Computed values

SrPdNpS3 (P21/m) by r2SCAN meta-GGA -> sizes of spin moments (with spin-orbit coupling, Np) 3.12 μB, net spin moment (with spin-orbit coupling) 3.31 μB per formula unit
Ca3Te2Se (Immm), holes by r2SCAN + spin-orbit coupling -> highest power factor over relaxation time (300 K) 3.8 ×10¹⁰ W/(m K² s), highest power factor over relaxation time (600 K) 12 ×10¹⁰ W/(m K² s), highest power factor over relaxation time (900 K) 23 ×10¹⁰ W/(m K² s)
HfRu2Zn (P4/mmm) by r2SCAN meta-GGA -> magnetisation 0.12 T, spin polarisation at Fermi level -36 %
intermetallic LaMnGa₆ (#123) by r2SCAN meta-GGA -> resistivity times mean free path along worst axis 20.7 ×10⁻¹⁶ Ω m², spin polarisation of current 6 %
U₄Tc₇Ge₆ (uranium technetium germanide) (#229), (211)-oriented surface by RPBE -> adsorption energy of N by RPBE -1.27 eV
ZrOS (P213) by r2SCAN meta-GGA -> largest shear thickness coupling k2 3.4 %, largest clamped film e31f 0.67 C/m², largest harvesting figure 3.0 GPa
Li2PtCl6 (Fm-3m) by r2SCAN meta-GGA -> formation energy -1.09 eV/atom
Ce₂UO₆ (cerium uranium oxide) (#164) by HSE06 hybrid DFT -> theoretical least direct gap 0.28 eV
AcSbOSe₂ (#129), sheet, 1-layer-thick film by HSE06+D3(BJ) -> surface electron affinity 4.87 eV
pyrite-type NiAs₂ (#205), (210)-oriented surface, treated as non-magnetic by DFT-LDA -> surface energy 1.26 J/m2
rhombohedral PtTe (0001)/cubic GaAs (110) junction, lattice match 3 by r2SCAN+rVV10 (remark: this method failed a lab check: work of separation) -> work of separation 0.300 J/m²
Fe2IrZn (P4/mmm) by r2SCAN meta-GGA -> shear modulus 75.1 GPa, Young's modulus 200 GPa, Poisson ratio 0.33, density 11.8 g/cm³, hydrostatic bulk modulus 194 GPa, universal anisotropy index 2.6